Simulation summary

r²SCAN+rVV10 predicts that Ag2ZnGeTe4 (I-42m) has a magnetic moment of 0.00 μB per formula unit. r2SCAN predicts that NdNi4Si (#65) (remark: 4f moments left out) has a net moment per formula unit of 0.00 μB. r2SCAN predicts that Zr4TiN (#12) has a total magnetic moment of 0.00 μB per formula unit. WC gives CaMnF6 (P312) (remark: another spin order may be lower) a total magnetic moment per formula unit of 3.00 μB. r²SCAN+rVV10 gives BeAl2SiN4 (I-42m) a net magnetic moment of 0.00 μB per formula unit. r²SCAN+rVV10 gives HgNb2S4 (#166) (remark: the magnetic order is undecided) a magnetic moment of 1.16 μB/formula unit. r2SCAN predicts that GaAl2BN4 (#31) has a total spin moment of 0.00 μB/formula unit. r2SCAN gives Zn2CO4 (Pnma) a magnetic moment of 0.00 μB/formula unit.